Computed values

When alpha-Al2O3 (R-3c) is calculated with harmonic phonons in HSE06 (as a correction to r2SCAN's), the mean phonon frequency by HSE06 is 502 cm⁻¹, the zero-point energy by HSE06 is 93.4 meV per atom, the lowest phonon among the waves that double the cell (negative if imaginary) by HSE06 is 222 cm⁻¹, the top of the phonon spectrum by HSE06 is 906 cm⁻¹, the root-mean-square displacement of O along one axis at 0 K by HSE06 is 0.0469 Å and the mean force constant of O by HSE06 is 306 N/m.